| Formula | Symmetry | Theory | Average spin moment per Mn atom including induced moments [μB] |
|---|---|---|---|
| MnCr3Zr2 | C2/m, #12 | DFT (r2SCAN) | 2.11 |